NaBiF4 [P4/mmm] by DFT-r2SCAN -> energy above the convex hull 15 meV atom⁻¹, crystal binding energy relative to isolated atoms 3.89 eV atom⁻¹, calculated density 6.01 g/cm^3, DFT+SOC formation energy -2.645 eV atom⁻¹
Er3Ir4Ge13 [Pm-3n] by DFT-r2SCAN -> avg. Bader vol. (Er) 15.1 Å³, avg. Bader vol. (Ir) 20.6 Å³, avg. Bader vol. (Ge) 17.7 Å³
Zr-Mn-Fe compound Zr<sub>5</sub>Mn<sub>4</sub>Fe [P4/mmm] by DFT-r2SCAN -> net magnetization 0.72 T, spin polarisation P(E<sub>F</sub>) -32 %
monoclinic UMo<sub>5</sub>O<sub>16</sub> by r2SCAN+U -> E<sub>f</sub> -2.20 eV atom⁻¹
ScTiGe4 [Amm2] by DFT-r2SCAN -> absorptive part of the interband relative permittivity at 3 eV 20, absorptive part of the interband relative permittivity at 5 eV 13
HoTl(100) (Pm-3m) on Si<sub>3</sub>N<sub>4</sub>(10-10) (P6<sub>3</sub>/m) by r2SCAN+rVV10 (remark: this method failed a lab check: work of separation) -> ideal work of separation 3.38 J/m2
Ca<sub>2</sub>MgSbO<sub>6</sub> [P2<sub>1</sub>/c] by DFT-r2SCAN -> bulk-to-shear modulus ratio 2.29, compressional wave velocity 6.87 km s⁻¹, shear wave velocity 3.61 km s⁻¹, average speed of sound 4.04 km s⁻¹, T<sub>D</sub> 526 K, glass limit of κ<sub>lat</sub> 1.5 W/m-K
Cs15Ca16RhI16Br32 [Cm] by r2SCAN0 -> calculated density 3.87 g/cm^3